* tetragonal CuY5Zn4 (space group P4/mmm): DFT (r2SCAN) optical dielectric constant (real part, 633 nm) 1.6, dielectric loss factor ε″ at 633 nm wavelength 16
* Ti6PtGa (space group Pm-3), (221) surface: DFT (r2SCAN) surface energy 2.1 J/m²
* InNZr2 MAX phase: DFT (r2SCAN) Δa/a (%) per 1% ΔV/V 0.34, percentage change in lattice constant c for a volume change of 1% 0.32
* hexagonal ordered LiSrAs0.5P0.5 (space group P-6m2): DFT (r2SCAN) Sr-site Vzz -1.47 ×10²¹ V/m², Sr quadrupolar asymmetry parameter ηQ 0.00, Sr quadrupolar coupling magnitude 10.9 MHz, highest-frequency Sr NQR line 1.81 MHz, As-site Vzz 4.00 ×10²¹ V/m², As quadrupolar asymmetry parameter ηQ 0.00
* monoclinic ClO8Pb2Se2V (space group P2_1): DFT (r2SCAN) stiffness matrix element C44 25.8 GPa, stiffness matrix element C55 22.3 GPa, stiffness matrix element C66 29.3 GPa, stiffness matrix element C15 7.4 GPa, stiffness matrix element C25 3.5 GPa, stiffness matrix element C35 8.1 GPa
* monoclinic Cu2RhSr8 (space group C2/m): r²SCAN+rVV10 density of states at the Fermi energy 0.57 per eV per atom
* HfTiNi2Cu2Al2 (space group P-4m2): DFT (r2SCAN) Cu-site Vzz -0.35 ×10²¹ V/m², Cu quadrupolar asymmetry parameter ηQ 0.97, Cu quadrupolar coupling magnitude 1.85 MHz, highest-frequency Cu NQR line 1.06 MHz
* cubic La2Pd21Si6 (space group Fm-3m): DFT (r2SCAN) La-site Vzz 0.00 ×10²¹ V/m², Si-site Vzz 1.95 ×10²¹ V/m², Si quadrupolar asymmetry parameter ηQ 0.00
* orthorhombic NPtV3 (space group Pmmm): DFT (r2SCAN) DOS at the Fermi level (SOC included) 0.50 per eV per atom, cohesion energy calculated with SO coupling 5.61 eV/atom
* YPt2B (space group P6222): DFT (r2SCAN) one-dimensional rms displacement of Y atoms at 0 K 0.037 Å, one-dimensional rms displacement of Pt atoms at 0 K 0.031 Å, one-dimensional rms displacement of B atoms at 0 K 0.058 Å
* orthorhombic S4SbSc5 (space group Immm): DFT (r2SCAN) theoretical density 4.10 g/cm³, E_hull (compound itself excluded from the hull) 81 meV atom⁻¹, cohesive energy per atom 5.30 eV/atom, DOS(EF) 0.50 per eV per atom
* non-crystalline 41.8In2O3·58.2SnO2: r²SCAN+rVV10 (remark: a learned potential made the glass) phonon heat capacity Cv(100 K) in the harmonic approximation 0.160 J/(g K), phonon heat capacity Cv(150 K) in the harmonic approximation 0.235 J/(g K), phonon heat capacity Cv(200 K) in the harmonic approximation 0.292 J/(g K), phonon heat capacity Cv(250 K) in the harmonic approximation 0.334 J/(g K), phonon heat capacity Cv(300 K) in the harmonic approximation 0.365 J/(g K), phonon heat capacity Cv(400 K) in the harmonic approximation 0.403 J/(g K)
* monoclinic CrK2P2S7 (space group C2/m): r²SCAN+rVV10 V/N 24 Å^3/atom
* triclinic Al2C6Cl10N2S4 (space group P-1), at p = 2 GPa: rVV10 (remark: without LO-TO splitting) maximum zone-center phonon frequency (no LO-TO splitting) 1505 cm⁻¹
* tetragonal Ba2CuHgO4 (Hg1201) (space group P4/mmm): DFT (r2SCAN) Néel point 186 K, mean-field critical temperature 392 K, Curie-Weiss temperature θCW -329 K, bandwidth of spin-wave excitations 539 meV, fastest spin-wave speed 160 km/s, spin-wave velocity along the slowest direction 14 km/s
* monoclinic Br5CuPr4 (space group C2/m): r²SCAN+rVV10 bare Drude plasma energy 1.18 eV, minimum principal-axis bare plasma energy ħω_p,min 0.68 eV, lowest plasmon excitation energy 10.19 eV, total solar absorptance of an opaque surface 70 %, daylight transmittance of a 10 nm film 70 %, width of the photon-energy range with hyperbolic dispersion 0.35 eV